{"compound": "Al6Co3Ni2Rh", "space_group": "No. 139", "method": "HISS", "N(E) within ~0.4 eV of E_F [states/eV per atom]": 0.188, "spin polarization near E_F [%]": 9.87, "maximum atom-resolved spin moment [μ_B]": 1.571}
{"compound": "S2Se4TaTe2W3", "space_group": "No. 156", "system": "P3m1 order with 4% unlike pairs", "method": "rev-vdW-DF2", "N(E) within ~0.4 eV of E_F [states/eV per atom]": 0.253, "energy per atom referenced to the P3m1-ordered phase with 0% unlike pairs [meV/atom]": -3.740}
{"compound": "HgYb", "space_group": "No. 221", "system": "neutral vacancy on the Yb sublattice (VYb), 32-atom cell", "method": "r2SCAN+D4", "remark": "doubtful: the average over energy may be far from the value at the Fermi level itself, and can even change the other way", "N(E) within ~0.4 eV of E_F [states/eV per atom]": 5.154}
{"compound": "CuGaMn", "space_group": "No. 194", "system": "Au incorporated on the Cu sublattice (AuCu), 1 in 12", "method": "LDA", "N(E) within ~0.4 eV of E_F [states/eV per atom]": 0.660, "spin polarization near E_F [%]": -32.84, "net spin magnetic moment per cell [μ_B]": 31.64, "maximum atom-resolved spin moment [μ_B]": 2.677}
{"compound": "Mn3PtPdNi7", "space_group": "Pmmm", "method": "LDA", "N(E) within ~0.4 eV of E_F [states/eV per atom]": 1.224, "spin polarization near E_F [%]": 21.62, "maximum atom-resolved spin moment [μ_B]": 3.084}
{"compound": "TaTiP", "space_group": "Pnma", "method": "LAK", "N(E) within ~0.4 eV of E_F [states/eV per atom]": 0.362}
{"compound": "BaNbO6PbTa", "space_group": "No. 139", "method": "LAK", "N(E) within ~0.4 eV of E_F [states/eV per atom]": 0.323}
{"compound": "CoTa2V3", "space_group": "No. 166", "method": "HSE06", "N(E) within ~0.4 eV of E_F [states/eV per atom]": 0.770}
{"compound": "A15 AuNb3", "method": "HSE12", "N(E) within ~0.4 eV of E_F [states/eV per atom]": 0.978}
{"compound": "K2Mo3As3", "space_group": "P-6m2", "method": "PBEsol", "N(E) within ~0.4 eV of E_F [states/eV per atom]": 0.530}
{"compound": "A15 V3Sn", "space_group": "Pm-3n", "method": "HSE06", "N(E) within ~0.4 eV of E_F [states/eV per atom]": 0.871}
{"compound": "TaMoN", "space_group": "P4/nmm", "system": "As substituting for N, 6.25% As", "method": "rev-vdW-DF2", "N(E) within ~0.4 eV of E_F [states/eV per atom]": 0.296}
{"compound": "LaMg4Zn8", "space_group": "No. 12", "method": "HSE06", "N(E) within ~0.4 eV of E_F [states/eV per atom]": 0.240}
{"compound": "InSb", "space_group": "P4/nmm", "method": "BEEF-vdW", "N(E) within ~0.4 eV of E_F [states/eV per atom]": 0.411}
{"compound": "CoNNi2Ti", "space_group": "No. 123", "system": "on the lattice of CoPtNi2N", "method": "r2SCAN", "remark": "doubtful", "N(E) within ~0.4 eV of E_F [states/eV per atom]": 0.889, "spin polarization near E_F [%]": -58.28, "maximum atom-resolved spin moment [μ_B]": 1.385}
{"compound": "As9S4Se2", "space_group": "No. 2", "method": "rev-vdW-DF2", "N(E) within ~0.4 eV of E_F [states/eV per atom]": 0.406}